1. Nb₁₂Sn₃Te (space group Pmmm, orthorhombic): DFT (r2SCAN) unscreened Drude plasma energy 2.71 eV, smallest principal Drude plasma energy ħω_p 2.62 eV, lowest volume plasmon energy Ep 19.75 eV, solar absorptance of an opaque sample 40 %, visible light transmittance of a 10 nm film 16 %, hyperbolic spectral bandwidth Δ(ħω) 0.00 eV
2. GaPd₆W (space group P4/mmm, tetragonal): DFT (r2SCAN) unscreened Drude plasma energy 3.20 eV, smallest principal Drude plasma energy ħω_p 2.60 eV, lowest volume plasmon energy Ep 21.48 eV, solar absorptance of an opaque sample 37 %, visible light transmittance of a 10 nm film 10 %, hyperbolic spectral bandwidth Δ(ħω) 0.00 eV
3. AgPt₈Sr₃ (space group R3m, rhombohedral): DFT (r2SCAN) unscreened Drude plasma energy 4.24 eV, lowest volume plasmon energy Ep 23.06 eV, −Re(ε)/Im(ε) at a wavelength of 633 nm 0.43, solar absorptance of an opaque sample 39 %, visible light transmittance of a 10 nm film 27 %, hyperbolic spectral bandwidth Δ(ħω) 0.00 eV
4. MnNb₂Si₃ (space group P6₃/mmc, hexagonal): DFT (r2SCAN) unscreened Drude plasma energy 2.68 eV, smallest principal Drude plasma energy ħω_p 2.59 eV, lowest volume plasmon energy Ep 21.15 eV, solar absorptance of an opaque sample 44 %, visible light transmittance of a 10 nm film 17 %, hyperbolic spectral bandwidth Δ(ħω) 0.00 eV
5. ScPdAgIn (space group F-43m): DFT (r2SCAN) unscreened Drude plasma energy 4.94 eV, lowest volume plasmon energy Ep 11.65 eV, −Re(ε)/Im(ε) at a wavelength of 633 nm 0.60, solar absorptance of an opaque sample 42 %, visible light transmittance of a 10 nm film 50 %, absorptive part ε2 of the interband dielectric function averaged from 800 to 2500 nm 29
6. B₆Ce₅Fe₂ (space group R3̄m, rhombohedral): DFT (r2SCAN) unscreened Drude plasma energy 1.35 eV, smallest principal Drude plasma energy ħω_p 0.68 eV, lowest volume plasmon energy Ep 15.17 eV, solar absorptance of an opaque sample 44 %, visible light transmittance of a 10 nm film 21 %, hyperbolic spectral bandwidth Δ(ħω) 0.00 eV
7. PdTa (space group P4/nmm, tetragonal): DFT (r2SCAN) unscreened Drude plasma energy 4.94 eV, smallest principal Drude plasma energy ħω_p 3.73 eV, lowest volume plasmon energy Ep 13.04 eV, solar absorptance of an opaque sample 44 %, visible light transmittance of a 10 nm film 18 %, hyperbolic spectral bandwidth Δ(ħω) 0.00 eV
8. Rh5Zn4In (space group P4/mmm): DFT (r2SCAN) unscreened Drude plasma energy 6.16 eV, smallest principal Drude plasma energy ħω_p 5.39 eV, lowest volume plasmon energy Ep 18.60 eV, −Re(ε)/Im(ε) at a wavelength of 633 nm 0.04, solar absorptance of an opaque sample 38 %, visible light transmittance of a 10 nm film 27 %
9. BiSn₂Sr₂ (space group P4/mbm, tetragonal): r2SCAN+rVV10 unscreened Drude plasma energy 3.42 eV, smallest principal Drude plasma energy ħω_p 3.26 eV, lowest volume plasmon energy Ep 12.14 eV, −Re(ε)/Im(ε) at a wavelength of 633 nm 0.32, solar absorptance of an opaque sample 46 %, visible light transmittance of a 10 nm film 28 %
10. Al₃MgZn (space group P2₁/m, monoclinic): DFT (r2SCAN) unscreened Drude plasma energy 7.34 eV, smallest principal Drude plasma energy ħω_p 6.76 eV, lowest volume plasmon energy Ep 14.12 eV, −Re(ε)/Im(ε) at a wavelength of 633 nm 1.3, solar absorptance of an opaque sample 15 %, visible light transmittance of a 10 nm film 10 %
11. Mg₃Pt₁₂Sc (space group P4/mmm, tetragonal): DFT (r2SCAN) unscreened Drude plasma energy 5.35 eV, smallest principal Drude plasma energy ħω_p 4.66 eV, lowest volume plasmon energy Ep 20.79 eV, solar absorptance of an opaque sample 34 %, visible light transmittance of a 10 nm film 13 %, hyperbolic spectral bandwidth Δ(ħω) 0.00 eV
12. InSr₃Zn₂ (space group P4/mmm, tetragonal): DFT (r2SCAN) unscreened Drude plasma energy 4.75 eV, smallest principal Drude plasma energy ħω_p 4.24 eV, lowest volume plasmon energy Ep 9.97 eV, −Re(ε)/Im(ε) at a wavelength of 633 nm 0.60, solar absorptance of an opaque sample 33 %, visible light transmittance of a 10 nm film 37 %
13. PtRhSi (space group F4̄3m, cubic): DFT (r2SCAN) unscreened Drude plasma energy 7.15 eV, lowest volume plasmon energy Ep 22.27 eV, −Re(ε)/Im(ε) at a wavelength of 633 nm 0.20, solar absorptance of an opaque sample 35 %, visible light transmittance of a 10 nm film 23 %, absorptive part ε2 of the interband dielectric function averaged from 800 to 2500 nm 16
14. CeCdSn2 (space group P4/mmm): DFT (r2SCAN) unscreened Drude plasma energy 5.04 eV, −Re(ε)/Im(ε) at a wavelength of 633 nm 0.47, solar absorptance of an opaque sample 31 %, visible light transmittance of a 10 nm film 23 %, absorptive part ε2 of the interband dielectric function averaged from 800 to 2500 nm 48
15. Ca2Y2Zn3 (space group R-3m): DFT (r2SCAN) unscreened Drude plasma energy 2.22 eV, smallest principal Drude plasma energy ħω_p 1.98 eV, lowest volume plasmon energy Ep 11.78 eV, −Re(ε)/Im(ε) at a wavelength of 633 nm 0.25, solar absorptance of an opaque sample 44 %, visible light transmittance of a 10 nm film 41 %
16. CuGaMgRu (space group Pmmm, orthorhombic): DFT (r2SCAN) unscreened Drude plasma energy 5.26 eV, smallest principal Drude plasma energy ħω_p 4.62 eV, lowest volume plasmon energy Ep 17.17 eV, −Re(ε)/Im(ε) at a wavelength of 633 nm 0.08, solar absorptance of an opaque sample 44 %, visible light transmittance of a 10 nm film 43 %
17. Au₂La₂Y (space group P4/mbm, tetragonal): DFT (r2SCAN) unscreened Drude plasma energy 2.66 eV, smallest principal Drude plasma energy ħω_p 2.58 eV, lowest volume plasmon energy Ep 11.77 eV, −Re(ε)/Im(ε) at a wavelength of 633 nm 0.83, solar absorptance of an opaque sample 36 %, visible light transmittance of a 10 nm film 38 %
18. Au₅Ba₆Ge (space group Cmmm, orthorhombic): DFT (r2SCAN) unscreened Drude plasma energy 2.59 eV, smallest principal Drude plasma energy ħω_p 2.19 eV, lowest volume plasmon energy Ep 8.88 eV, −Re(ε)/Im(ε) at a wavelength of 633 nm 0.65, solar absorptance of an opaque sample 46 %, visible light transmittance of a 10 nm film 58 %
19. GeLaPt (space group P6̄m2, hexagonal): DFT (r2SCAN) unscreened Drude plasma energy 3.63 eV, smallest principal Drude plasma energy ħω_p 1.39 eV, lowest volume plasmon energy Ep 12.84 eV, −Re(ε)/Im(ε) at a wavelength of 633 nm 0.41, solar absorptance of an opaque sample 46 %, visible light transmittance of a 10 nm film 49 %
20. AuHfNi (space group I4mm, tetragonal): DFT (r2SCAN) unscreened Drude plasma energy 4.39 eV, smallest principal Drude plasma energy ħω_p 3.62 eV, lowest volume plasmon energy Ep 12.61 eV, onset of interband transitions 0.48 eV, solar absorptance of an opaque sample 53 %, visible light transmittance of a 10 nm film 25 %
21. Sr3Ni2Ga3 (space group Cmcm): DFT (r2SCAN) unscreened Drude plasma energy 3.01 eV, smallest principal Drude plasma energy ħω_p 1.58 eV, lowest volume plasmon energy Ep 11.59 eV, −Re(ε)/Im(ε) at a wavelength of 633 nm 0.40, solar absorptance of an opaque sample 39 %, visible light transmittance of a 10 nm film 38 %
22. CaZn2 (space group Imma): DFT (r2SCAN) unscreened Drude plasma energy 4.69 eV, smallest principal Drude plasma energy ħω_p 4.20 eV, −Re(ε)/Im(ε) at a wavelength of 633 nm 0.58, solar absorptance of an opaque sample 32 %, visible light transmittance of a 10 nm film 26 %, absorptive part ε2 of the interband dielectric function averaged from 800 to 2500 nm 37
23. Zr3Ni2RhAl3 (space group P-62m): DFT (r2SCAN) unscreened Drude plasma energy 3.35 eV, smallest principal Drude plasma energy ħω_p 2.14 eV, lowest volume plasmon energy Ep 16.44 eV, solar absorptance of an opaque sample 44 %, visible light transmittance of a 10 nm film 17 %, hyperbolic spectral bandwidth Δ(ħω) 0.00 eV
24. CuY₄Zn₃ (space group P4/mmm, tetragonal): DFT (r2SCAN) unscreened Drude plasma energy 3.84 eV, smallest principal Drude plasma energy ħω_p 3.52 eV, lowest volume plasmon energy Ep 12.44 eV, solar absorptance of an opaque sample 47 %, visible light transmittance of a 10 nm film 31 %, hyperbolic spectral bandwidth Δ(ħω) 0.00 eV
25. P₂Rh₇Y₃ (space group Cmmm, orthorhombic): DFT (r2SCAN) unscreened Drude plasma energy 3.31 eV, smallest principal Drude plasma energy ħω_p 2.81 eV, lowest volume plasmon energy Ep 13.14 eV, −Re(ε)/Im(ε) at a wavelength of 633 nm 0.05, solar absorptance of an opaque sample 40 %, visible light transmittance of a 10 nm film 19 %
26. SrPd2Bi2 (space group C2/m): r2SCAN+rVV10 unscreened Drude plasma energy 4.43 eV, smallest principal Drude plasma energy ħω_p 4.26 eV, lowest volume plasmon energy Ep 11.72 eV, −Re(ε)/Im(ε) at a wavelength of 633 nm 0.03, solar absorptance of an opaque sample 48 %, visible light transmittance of a 10 nm film 33 %
27. Ir₄MgSc₃ (space group R3̄m, rhombohedral): DFT (r2SCAN) unscreened Drude plasma energy 6.03 eV, lowest volume plasmon energy Ep 12.72 eV, −Re(ε)/Im(ε) at a wavelength of 633 nm 0.57, solar absorptance of an opaque sample 38 %, visible light transmittance of a 10 nm film 36 %, hyperbolic spectral bandwidth Δ(ħω) 0.00 eV
28. MoV₂ (space group C2/m, monoclinic): DFT (r2SCAN) unscreened Drude plasma energy 6.71 eV, smallest principal Drude plasma energy ħω_p 5.94 eV, lowest volume plasmon energy Ep 11.08 eV, −Re(ε)/Im(ε) at a wavelength of 633 nm 0.05, solar absorptance of an opaque sample 34 %, visible light transmittance of a 10 nm film 15 %
29. Al₂Ni₃Sc (space group P6/mmm, hexagonal): DFT (r2SCAN) unscreened Drude plasma energy 5.29 eV, smallest principal Drude plasma energy ħω_p 3.58 eV, lowest volume plasmon energy Ep 17.17 eV, −Re(ε)/Im(ε) at a wavelength of 633 nm 0.42, solar absorptance of an opaque sample 38 %, visible light transmittance of a 10 nm film 35 %
30. Hf2AuC (space group P63/mmc): DFT (r2SCAN) unscreened Drude plasma energy 4.16 eV, smallest principal Drude plasma energy ħω_p 3.59 eV, lowest volume plasmon energy Ep 14.65 eV, −Re(ε)/Im(ε) at a wavelength of 633 nm 0.12, solar absorptance of an opaque sample 46 %, visible light transmittance of a 10 nm film 40 %
31. CoIr₂ (space group I4/mmm, tetragonal): DFT (r2SCAN) unscreened Drude plasma energy 6.26 eV, smallest principal Drude plasma energy ħω_p 5.10 eV, −Re(ε)/Im(ε) at a wavelength of 633 nm 0.62, solar absorptance of an opaque sample 23 %, visible light transmittance of a 10 nm film 11 %, hyperbolic spectral bandwidth Δ(ħω) 0.00 eV
32. Mg6Ir (space group Cmcm): DFT (r2SCAN) unscreened Drude plasma energy 4.75 eV, smallest principal Drude plasma energy ħω_p 3.92 eV, lowest volume plasmon energy Ep 12.07 eV, −Re(ε)/Im(ε) at a wavelength of 633 nm 0.69, solar absorptance of an opaque sample 28 %, visible light transmittance of a 10 nm film 26 %